CaPbHf<sub>2</sub>O<sub>6</sub> (No. 44), +2% biaxial strain in the (100) plane / r2SCAN meta-GGA / softest optical mode frequency at q = 0 (negative if unstable) -39.04 cm^-1 / mean high-frequency relative permittivity 4.921 / zero-frequency electronic refractive index (directional average) 2.218